Computed values

At the r²SCAN+U, with independent particles level, BaV8O16 [P-1] (gap: own, wavelength: 365, period: 100, width: 30, height: 150) shows a real part of the film's complex refractive index at 365 nm of 2.80 and a film k at 365 nm of 0.63.
According to r²SCAN with the gap of G0W0 from r²SCAN, with independent particles, antifluorite Mg2Sn [Fm-3m] (gap: G0W0, wavelength: 365, period: 100, width: 30, height: 150) has a real part of the film's complex refractive index at 365 nm of 2.63 and a film k at 365 nm of 4.54.